* NaNbN₂ (sodium niobium nitride) (R-3m), holes: HSE06+SOC 300 K Seebeck coefficient when doped to 1e+18 carriers per cubic centimeter 506 μV/K, 300 K Seebeck coefficient when doped to 1e+19 carriers per cubic centimeter 314 μV/K, 300 K Seebeck coefficient when doped to 1e+20 carriers per cubic centimeter 150 μV/K, 300 K Seebeck coefficient when doped to 1e+21 carriers per cubic centimeter 56 μV/K
* AgCuGa₂O₄ (silver copper gallium oxide) (P-6m2), electrons: r2SCAN+SOC (remark: The undoped crystal's own electrons and holes change the coefficient by 10 μV/K or more up to 10¹⁸ per cm³ at 600 K and up to 10¹⁹ at 900 K, and the second set's often at heavier doping and lower temperature too. Those values hang on the gap, and on giving electrons and holes the same relaxation time. r2SCAN usually makes a gap too narrow. HSE06 gives these bands a gap of 1.64 eV) 300 K Seebeck coefficient when doped to 1e+18 carriers per cubic centimeter -400 μV/K, 300 K Seebeck coefficient when doped to 1e+19 carriers per cubic centimeter -210 μV/K, 300 K Seebeck coefficient when doped to 1e+20 carriers per cubic centimeter -67 μV/K
* Zn₂In₂S₅ (zinc indium sulfide) (R3m), holes: HSE06+SOC 300 K Seebeck coefficient when doped to 1e+18 carriers per cubic centimeter 524 μV/K, 300 K Seebeck coefficient when doped to 1e+19 carriers per cubic centimeter 329 μV/K, 300 K Seebeck coefficient when doped to 1e+20 carriers per cubic centimeter 155 μV/K, 300 K Seebeck coefficient when doped to 1e+21 carriers per cubic centimeter 19 μV/K
* Pt₉Cu₃B₅ (platinum copper boride) (P-62m), holes: HSE06+SOC 300 K Seebeck coefficient when doped to 1e+18 carriers per cubic centimeter -12 μV/K, 300 K Seebeck coefficient when doped to 1e+19 carriers per cubic centimeter -12 μV/K, 300 K Seebeck coefficient when doped to 1e+20 carriers per cubic centimeter -12 μV/K, 300 K Seebeck coefficient when doped to 1e+21 carriers per cubic centimeter -10 μV/K
* cubic hafnium pyrophosphate (Pa-3), electrons: HSE06+SOC 300 K Seebeck coefficient when doped to 1e+18 carriers per cubic centimeter -576 μV/K, 300 K Seebeck coefficient when doped to 1e+19 carriers per cubic centimeter -380 μV/K, 300 K Seebeck coefficient when doped to 1e+20 carriers per cubic centimeter -197 μV/K, 300 K Seebeck coefficient when doped to 1e+21 carriers per cubic centimeter -61 μV/K
* ZrTe (P-6m2), holes: r2SCAN+SOC (remark: The undoped crystal's own electrons and holes change the coefficient by 10 μV/K or more up to 10²⁰ per cm³ at 300 K, up to 10²⁰ at 600 K and up to 10²¹ at 900 K, and the second set's often at heavier doping and lower temperature too. Those values hang on the overlap, and on giving electrons and holes the same relaxation time. r2SCAN can close a real gap. HSE06 gives these bands no gap) 300 K Seebeck coefficient when doped to 1e+18 carriers per cubic centimeter 38 μV/K, 300 K Seebeck coefficient when doped to 1e+19 carriers per cubic centimeter 39 μV/K, 300 K Seebeck coefficient when doped to 1e+20 carriers per cubic centimeter 43 μV/K, 300 K Seebeck coefficient when doped to 1e+21 carriers per cubic centimeter 28 μV/K
* Bi₄S₅Se (C2/m), holes: r2SCAN+SOC (remark: The undoped crystal's own electrons and holes change the coefficient by 10 μV/K or more up to 10¹⁸ per cm³ at 300 K, up to 10²⁰ at 600 K and up to 10²⁰ at 900 K, and the second set's often at heavier doping and lower temperature too. Those values, of which some even have their sign reversed, hang on the gap, and on giving electrons and holes the same relaxation time. r2SCAN usually makes a gap too narrow. HSE06 gives these bands a gap of 0.44 eV) 300 K Seebeck coefficient when doped to 1e+18 carriers per cubic centimeter 290 μV/K, 300 K Seebeck coefficient when doped to 1e+19 carriers per cubic centimeter 379 μV/K, 300 K Seebeck coefficient when doped to 1e+20 carriers per cubic centimeter 207 μV/K, 300 K Seebeck coefficient when doped to 1e+21 carriers per cubic centimeter 99 μV/K
* Bi₃O₇Sb (P-1), holes: r2SCAN+SOC 300 K Seebeck coefficient when doped to 1e+18 carriers per cubic centimeter 689 μV/K, 300 K Seebeck coefficient when doped to 1e+19 carriers per cubic centimeter 491 μV/K, 300 K Seebeck coefficient when doped to 1e+20 carriers per cubic centimeter 294 μV/K, 300 K Seebeck coefficient when doped to 1e+21 carriers per cubic centimeter 106 μV/K
* I-Cu2WS4 (I-42m), electrons: HSE06+SOC 300 K Seebeck coefficient when doped to 1e+18 carriers per cubic centimeter -578 μV/K, 300 K Seebeck coefficient when doped to 1e+19 carriers per cubic centimeter -381 μV/K, 300 K Seebeck coefficient when doped to 1e+20 carriers per cubic centimeter -191 μV/K, 300 K Seebeck coefficient when doped to 1e+21 carriers per cubic centimeter -83 μV/K
* fibrous red phosphorus, holes: HSE06+SOC 300 K Seebeck coefficient when doped to 1e+18 carriers per cubic centimeter 549 μV/K, 300 K Seebeck coefficient when doped to 1e+19 carriers per cubic centimeter 354 μV/K, 300 K Seebeck coefficient when doped to 1e+20 carriers per cubic centimeter 181 μV/K, 300 K Seebeck coefficient when doped to 1e+21 carriers per cubic centimeter 53 μV/K
* YPO₄ (yttrium orthophosphate) (P2₁/c), electrons: HSE06+SOC 300 K Seebeck coefficient when doped to 1e+18 carriers per cubic centimeter -580 μV/K, 300 K Seebeck coefficient when doped to 1e+19 carriers per cubic centimeter -384 μV/K, 300 K Seebeck coefficient when doped to 1e+20 carriers per cubic centimeter -204 μV/K, 300 K Seebeck coefficient when doped to 1e+21 carriers per cubic centimeter -85 μV/K
* BeAs2 (C2/c), electrons: HSE06+SOC 300 K Seebeck coefficient when doped to 1e+18 carriers per cubic centimeter -521 μV/K, 300 K Seebeck coefficient when doped to 1e+19 carriers per cubic centimeter -323 μV/K, 300 K Seebeck coefficient when doped to 1e+20 carriers per cubic centimeter -138 μV/K, 300 K Seebeck coefficient when doped to 1e+21 carriers per cubic centimeter -45 μV/K
* LaCuS₂ (lanthanum copper sulfide) (P2₁/c), electrons: r2SCAN+SOC 300 K Seebeck coefficient when doped to 1e+18 carriers per cubic centimeter -454 μV/K, 300 K Seebeck coefficient when doped to 1e+19 carriers per cubic centimeter -262 μV/K, 300 K Seebeck coefficient when doped to 1e+20 carriers per cubic centimeter -116 μV/K, 300 K Seebeck coefficient when doped to 1e+21 carriers per cubic centimeter -61 μV/K
* CsHSeO₄ (caesium hydrogen selenate) (P2₁/c), holes: r2SCAN+SOC (remark: The holes are so heavy that they may hop rather than move in bands, which the calculation assumes) 300 K Seebeck coefficient when doped to 1e+18 carriers per cubic centimeter 782 μV/K, 300 K Seebeck coefficient when doped to 1e+19 carriers per cubic centimeter 583 μV/K, 300 K Seebeck coefficient when doped to 1e+20 carriers per cubic centimeter 385 μV/K, 300 K Seebeck coefficient when doped to 1e+21 carriers per cubic centimeter 189 μV/K
* GeN₄SnZn₂ (I-4), electrons: r2SCAN+SOC 300 K Seebeck coefficient when doped to 1e+18 carriers per cubic centimeter -235 μV/K, 300 K Seebeck coefficient when doped to 1e+19 carriers per cubic centimeter -84 μV/K, 300 K Seebeck coefficient when doped to 1e+20 carriers per cubic centimeter -24 μV/K
* In4Sn3O12 (P1), holes: HSE06+SOC (remark: The holes are so heavy that they may hop rather than move in bands, which the calculation assumes) 300 K Seebeck coefficient when doped to 1e+18 carriers per cubic centimeter 765 μV/K, 300 K Seebeck coefficient when doped to 1e+19 carriers per cubic centimeter 567 μV/K, 300 K Seebeck coefficient when doped to 1e+20 carriers per cubic centimeter 369 μV/K, 300 K Seebeck coefficient when doped to 1e+21 carriers per cubic centimeter 178 μV/K